With r2SCAN+rVV10, we obtain for the (11-20) surface of Rb4CaBr6 in R-3c (ending in 2 Rb over 2 Br) a theoretical energy gap at the surface of 4.91 eV.
Calculations on the CuP15 (1-10) surface in #2 (P-terminated, with P, P, 2 P, P and P beneath) with r2SCAN+rVV10 yield a theoretical energy gap at the surface of 1.29 eV.
Calculations on the HfBa4As4 (100) surface in #137 (terminated by Ba (out of BaAs), with As (out of BaAs) and Ba2HfAs2 beneath) with r2SCAN+rVV10 yield a theoretical energy gap at the surface of 1.03 eV.
With r2SCAN+rVV10, we obtain for the (100) surface of Mg2Sn2AsP3 in C2 (ending in half a plane of P over MgSn) a theoretical energy gap at the surface of 0.57 eV.
With r2SCAN+rVV10, we obtain for the Ba4P2O (001) surface in #139 (Ba-terminated, with P beneath) a theoretical energy gap at the surface of 0.50 eV.
With r2SCAN, we obtain for the Ta2La2SrN6 (001) surface in #139 (N-terminated, with La beneath) a theoretical energy gap at the surface of 0.35 eV.
Calculations on the dolomite-type SrSnB2O6 (01-12) surface (terminated by a half-occupied layer of O, with B, O, a half-occupied layer of O and SrSn beneath) with r2SCAN yield a theoretical energy gap at the surface of 4.06 eV.
With r2SCAN+rVV10, we obtain for the MnBa2S3 (101) surface in #62 (Mn-terminated, with 2 S beneath) a theoretical energy gap at the surface of 1.66 eV.
With r2SCAN, we obtain for the WMg3N4 (110) surface in #31 (Mg-terminated, with N and Mg beneath) a theoretical energy gap at the surface of 3.26 eV.
Calculations on the CdSiN2 (102) surface in #122 (N-terminated, with Cd2Si2N2 beneath) with r2SCAN yield a theoretical energy gap at the surface of 1.38 eV.
With r2SCAN+rVV10, we obtain for the (001) surface of Ba2CaIn2P4 in C2/m (ending in Ba over P) (remark: The ionisation energy lies outside the usual range, so it may be wrong) a theoretical energy gap at the surface of 0.76 eV.
With r2SCAN+rVV10, we obtain for the (0001) surface of MoTe2 in P-6m2 (ending in Te over Mo, Te, Te, Mo, Te and Te) a theoretical energy gap at the surface of 0.94 eV.